{"formula": "Al4CuF16H15N4", "sg": "P1, no. 1", "xc": "r²SCAN+rVV10", "total magnetic moment per formula unit [μB]": 0.00}
{"formula": "AgBr2Mn", "sg": "R3m, no. 160", "xc": "DFT-PBE", "remark": "another spin order may be lower", "total spin moment [μB per formula unit]": 4.19}
{"formula": "Ce2PbC2", "sg": "C2/c", "xc": "DFT-r2SCAN", "magnetic moment [μB per formula unit]": 0.00}
{"formula": "BrLi2N3", "sg": "Ibam, no. 72", "xc": "DFT-PBE", "magnetic moment [μB per formula unit]": 0.00}
{"formula": "S6SiV3", "sg": "P6_3/mcm, no. 193", "xc": "DFT-r2SCAN", "total spin moment [μB/formula unit]": 0.00}
{"formula": "InNSr2", "sg": "Cmcm, no. 63", "xc": "DFT-PBEsol", "magnetic moment [μB per formula unit]": 0.00}
{"formula": "Cr2Pt2SbSn", "sg": "R3m, no. 160", "xc": "SCAN", "remark": "not the ground state", "net magnetic moment [μB/formula unit]": 6.56}
{"formula": "Ru2Si", "sg": "Pnma", "xc": "DFT-r2SCAN", "total magnetic moment [μB per formula unit]": 0.00}
{"formula": "Co3FeNi3Pt", "sg": "Pmm2, no. 25", "xc": "DFT-PBE", "remark": "another spin order may be lower", "magnetic moment [μB per formula unit]": 10.11}
{"formula": "TlF", "sg": "P-43m", "xc": "rev-vdW-DF2", "net magnetic moment [μB/formula unit]": 0.00}
{"formula": "AgCl3H", "sg": "Pnma, no. 62", "xc": "DFT-r2SCAN", "magnetic moment per formula unit [μB]": 0.00}
{"formula": "BaMn4O8", "sg": "R-3m, no. 166", "xc": "MS2", "remark": "another spin order may be lower", "magnetic moment per formula unit [μB]": 10.00}